r²SCAN gives Pd3Ga7 (#229) a unit cell volume (40 atoms) of 676.8 Å³ and a volume per atom of 16.92 Å³. MACE-MPA-0+D3(BJ) (machine-learned potential) predicts that GeO2 (#9) has a cell volume V of 393.9 Å³ and a number of formula units Z of 8. optB88-vdW predicts that MgAs2O6 (#12) has a unit cell volume (Z = 2) of 224.1 Å³. CHGNet 0.3.0 (machine-learned potential) predicts that Cr3Si-type Nb3Al has a unit cell volume (8 atoms) of 141.4 Å³ and a volume per atom of 17.67 Å³. GGA-PBEsol predicts that Sc2AgC (#166) has a volume of the unit cell (hexagonal axes) of 199.4 Å³ and a number of atoms in the cell of 12. MS-PBEl predicts that CdAuSn (#216) has a cell volume V (12 atoms) of 278.8 Å³ and a volume per atom of 23.24 Å³. r²SCAN gives RbLu3O4F2 (#164) a unit-cell volume (10 atoms) of 147.8 Å³. r²SCAN predicts that Gd3RuO7 (#36) has a unit cell volume (Z = 4) of 579.9 Å³ and a volume per atom of 13.18 Å³. PET-OMat-S (machine-learned potential) gives TiSi2O6 (#21) a conventional cell volume of 288.3 Å³ and a number of formula units Z of 2. r²SCAN gives TaWN3 (#160) a unit-cell volume (hexagonal axes, 15 atoms) of 180.2 Å³. DFT-LDA gives Ba2CPNI2 (#8) a conventional cell volume of 444.1 Å³ and a number of atoms in the cell of 14. DFT-LDA gives L11 CuNi a unit cell volume (hexagonal axes, 6 atoms) of 62.52 Å³. r²SCAN predicts that Th2Ni5Rh5 (#47) has a cell volume of 184.6 Å³ and a number of formula units Z of 1. r²SCAN+rVV10 predicts that SrSn2P2 (#166) has a unit cell volume (hexagonal axes) of 386.1 Å³, a number of formula units Z of 3 and a volume per atom of 25.74 Å³. r²SCAN gives CaYPd4Si2P2 (#99) a cell volume (Z = 1) of 168.1 Å³. DFT-LDA gives Ga2Al2As3Bi (#42) a unit cell volume (32 atoms) of 774.7 Å³ and a volume per atom of 24.21 Å³. MACE-MPA-0 (machine-learned potential) predicts that Zr3Si4C7 (#160) has a unit-cell volume (hexagonal axes) of 548.4 Å³ and a number of atoms in the cell of 42. r²SCAN gives Cs3Bi3S3Te2Se (#8) a cell volume V (Z = 2) of 834.3 Å³. r²SCAN0 predicts that cubic Nd2O3 has a cell volume V of 1369 Å³ and a number of atoms in the cell of 80. r²SCAN gives Fe6CdSi (#166) a cell volume V (hexagonal axes, 24 atoms) of 302.5 Å³ and a volume per atom of 12.60 Å³. r²SCAN gives Ni3Sn2Sb (#123) a conventional cell volume (Z = 1) of 98.02 Å³ and a volume per atom of 16.34 Å³. r²SCAN predicts that L12 LaSn3 (#221) has a cell volume (Z = 1) of 110.1 Å³ and a volume per atom of 27.53 Å³. SevenNet-l3i5 (machine-learned potential) gives MgRhCuZn (#47) a volume of the conventional unit cell of 57.44 Å³, a number of formula units Z of 1 and a volume per atom of 14.36 Å³. PET-OMAD-S (machine-learned potential) predicts that B2 ScIr (#221) has a volume of the unit cell (Z = 1) of 32.41 Å³.